Mg₂SiO₄ (magnesium orthosilicate) (I-42d, No. 122); DFT-r2SCAN; orientationally averaged electronic relative permittivity ε_r,∞: 2.662; static refractive index n(0) averaged over directions: 1.631; refractive index difference n_e − n_o: -0.009; vs measured: Mg2SiO4 (forsterite, Pnma): size of the birefringence 0.035 (at 589 nm); Mg2SiO4 (olivine): refractive index 1.651 (at 589 nm, mean index)
CsCuCdS2 (Cmme); DFT-PBEsol; orientationally averaged electronic relative permittivity ε_r,∞: 5.193; static refractive index n(0) averaged over directions: 2.279
geikielite (magnesium titanate) (R-3, No. 148), uniaxially strained by -1.2% along [1-100]; r2SCAN+D3(BJ); orientationally averaged electronic relative permittivity ε_r,∞: 4.379; static refractive index n(0) averaged over directions: 2.093; vs measured: unstrained MgTiO3 (geikielite (hexagonal), R-3): refractive index 2.19 (mean index)
yttrium bismuth oxide (YBiO₃) (P-3m1, No. 164), superlattice with 2/2 periodicity; DFT-PBEsol; orientationally averaged electronic relative permittivity ε_r,∞: 6.122; static refractive index n(0) averaged over directions: 2.474; refractive index difference n_e − n_o: -0.074
BeHgMg2S4 (R3m); r2SCAN+D4; orientationally averaged electronic relative permittivity ε_r,∞: 4.898; static refractive index n(0) averaged over directions: 2.213
Rb2GaF5 (P4/mmm); AK13; orientationally averaged electronic relative permittivity ε_r,∞: 1.815; static refractive index n(0) averaged over directions: 1.347; refractive index difference n_e − n_o: 0.023
BaSr₃SSe₃ (Pmmm, No. 47); DFT-PBEsol; orientationally averaged electronic relative permittivity ε_r,∞: 5.309; static refractive index n(0) averaged over directions: 2.304
Cu4TiTe4 (I-42m); DFT-PBEsol (remark: doubtful); orientationally averaged electronic relative permittivity ε_r,∞: 13.71; static refractive index n(0) averaged over directions: 3.703
calcium zinc telluride (CaZn₃Te₄) (Pm, No. 6); DFT-PBEsol (remark: doubtful); orientationally averaged electronic relative permittivity ε_r,∞: 7.861; static refractive index n(0) averaged over directions: 2.804
silver aluminum gallium oxide (Ag₃AlGa₂O₆) (C2/m, No. 12), uniaxially strained by +1% along [001]; DFT-PBEsol (remark: doubtful); orientationally averaged electronic relative permittivity ε_r,∞: 6.234; static refractive index n(0) averaged over directions: 2.497